r²SCAN+rVV10 run on α-CoC4N6, Se-on-N substitution (next to 1 C), substitution level 1/24 (remark: doubtful: it includes the strain energy of another functional's geometry) finished: substitution energy = 2.3 eV
SevenNet-l3i5 (machine-learned potential) run on Nb2AlC MAX phase [P63/mmc], Ru substituting for Al, 1 in 8 finished: substitution energy = 1.2 eV